tetragonal AuCuSb2Se4 [I-4] was studied in PBEsol+D3(BJ) (remark: doubtful: it relaxed to a cell whose proportions differ from the given one's by over 8%), where its volume of the conventional unit cell equals 424.9 Å³ and its number of formula units Z equals 2.